Within r2SCAN meta-GGA, Hf3Ru4Ga (Pmmm) is found to have a mean imaginary part of the interband dielectric function from 800 to 2500 nm of 17.

Within HSE06 hybrid DFT, a random solid solution of Zn0.5Mg0.5SiAs2 (I-42d) is found to have a band gap from the valence band maximum to the conduction band edge near k = (0.07, 0, 1) of 2.04 eV.

Within r2SCAN meta-GGA, CaCu6O8 (Fm-3m) is found to have a Ca 3d partial density of states at the Fermi level per eV per Ca atom of 0.014, a Cu 3d partial density of states at the Fermi level per eV per Cu atom of 0.18 and an O 2p partial density of states at the Fermi level per eV per O atom of 0.15.

Within DFT-LDA, HgPd5 (Cm) is found to have an atomic volume of 14.9 Å³ per atom.

Within r2SCAN meta-GGA, Ca2PtGe2 (P4/mbm) is found to have a reflectivity (450 nm) of 44 %, a reflectivity (550 nm) of 43 %, a reflectivity (633 nm) of 41 % and a reflectivity (650 nm) of 42 %.

Within r2SCAN+rVV10, C30H30Er2N2O16 (P-1) is found to have a ΔEf of -0.67 eV/atom.

A selenium self-interstitial (Se_{i}) in Al2MgSe4 (R-3m) was studied in HSE06 hybrid DFT (remark: further charges may be stable), where its transition level (0/-2) above Ev equals 1.56 eV and its transition level (0/-2) below Ec equals 0.52 eV.

Within r2SCAN meta-GGA, AlZnGdGe2 (P3m1) is found to have a ΔEf of -0.51 eV/atom.

Within r2SCAN + spin-orbit coupling, n-type carriers in magnesium monosulfide (R3m) is found to have a thermopower S with 1e+18 carriers/cm³ at 600 K of -421 uV/K, a thermopower S with 1e+19 carriers/cm³ at 600 K of -229 uV/K and a thermopower S with 1e+20 carriers/cm³ at 600 K of -85 uV/K.

CsKPdSi2 (P-6m2) was studied in DFT (PBEsol) (remark: doubtful), where its reciprocal of the direction-averaged inverse hole effective mass equals 0.688 mₑ.

Within DFT (PBEsol), Sn2Pd4Ca (I4/mcm) is found to have an atomic volume of 19.2 Å³ per atom.

Sc5ZnSe4 (I4/m) was studied in r2SCAN meta-GGA, where its elastic constant C11 equals 165 GPa, its elastic constant C12 equals 43.4 GPa, its elastic constant C13 equals 28.3 GPa, its elastic constant C33 equals 198 GPa, its elastic constant C44 equals 38.7 GPa and its elastic constant C66 equals 48.9 GPa.

Within r2SCAN+U, CoMgSrF6 (P-31c) is found to have a frequency of the highest phonon mode of 527 cm⁻¹, a highest LO phonon frequency at Γ of 527 cm⁻¹, a centroid of the phonon DOS of 265 cm⁻¹, a Debye temperature from the mean phonon frequency of 508 K, a maximum phonon gap width Δω_max of 12 cm⁻¹ and a zero-point vibrational energy (ZPVE) of 49.2 meV atom⁻¹.

CuRhSc2 (Pmma) was studied in r2SCAN meta-GGA, where its absorption cross section per particle volume (C_abs/V) for a small sphere immersed in water, 400 to 700 nm equals 25 μm²/μm³ and its absorption cross section per particle volume (C_abs/V) for a small sphere immersed in water, 700 to 1350 nm equals 5.6 μm²/μm³.

calcium diantimonide (Cmcm) was studied in r2SCAN+rVV10, where its absorption cross section per particle volume (C_abs/V) for a small sphere immersed in water, 400 to 700 nm equals 21 μm²/μm³ and its absorption cross section per particle volume (C_abs/V) for a small sphere immersed in water, 700 to 1350 nm equals 4.0 μm²/μm³.

Within r2SCAN with HSE06 band edges, substitutional cobalt on the lithium site (Co_{Li}) in cation-ordered rock-salt trilithium niobate (remark: further charges may be stable) is found to have a number of unpaired electrons in the +4 charge state of 2, a number of unpaired electrons in the +3 charge state of 1, a number of unpaired electrons in the +2 charge state of 0.00, a number of unpaired electrons in the +1 charge state of 3 and a number of unpaired electrons in the 0 charge state of 2.

Within r2SCAN with HSE06's shift, non-crystalline HfO2–La2O3 (97.4 mol% HfO2, 2.6 mol% La2O3) (remark: a learned potential made the glass) is found to have a calculated Tauc gap of 5.408 eV and a real part of the refractive index at 633 nm of 2.081.

Within r2SCAN+rVV10, K3La3UTe8 (R-3m) is found to have a nearest-neighbour bond length d(U–Te) of 3.10 angstrom, a nearest-neighbour bond length d(La–Te) of 3.22 angstrom and a nearest-neighbour bond length d(K–Te) of 3.50 angstrom.

WC-type ruthenium monoboride (600 K) was studied in r2SCAN meta-GGA, where its upper cut-off frequency enclosing 50% of the integrated spectral thermal conductivity κ(ω) equals 183 cm⁻¹ and its upper cut-off frequency enclosing 90% of the integrated spectral thermal conductivity κ(ω) equals 250 cm⁻¹.

2H-copper aluminum dioxide (P63/mmc) (sheared by +6.75% between the [1-100] and [0001] axes) was studied in PBEsol+D3(BJ), where its calculated minimum vertical band gap equals 2.517 eV.

Within r2SCAN+rVV10 with HSE06 band edges, substitutional silicon on the gallium site (Si_{Ga}) in AlGa2Sb3 (I-4m2) (optimal growth conditions for forming the defect) is found to have a formation energy at the VBM for charge state +1 of 0.28 eV, a formation energy at the VBM for charge state 0 of 1.37 eV, a formation energy at the VBM for charge state -1 of 2.58 eV and a formation energy at the VBM for charge state -2 of 4.40 eV.

MoNb6 (C2/m) was studied in r2SCAN meta-GGA, where its bulk modulus B equals 185 GPa.

Within r2SCAN meta-GGA, TcCu49Ge6 (Pm) is found to have an atomic volume of 11.9 Å³ per atom.

cubic ceric oxide (300 K) was studied in r2SCAN meta-GGA, where its κL equals 14 W/(m·K), its κL (isotopically pure) equals 14 W/(m·K), its lattice thermal conductivity at a grain size of 100 nm equals 11 W/(m·K), its lattice thermal diffusivity αL equals 5.4 mm²/s, its volumetric heat capacity at constant volume equals 2.56 MJ/(m³ K) and its heat-capacity-weighted anharmonic phonon linewidth as a percentage of frequency equals 2.2. In the lab, it shows a thermal conductivity of 12 W/(m K) (300 K, technical insulator ceramic, not fully dense).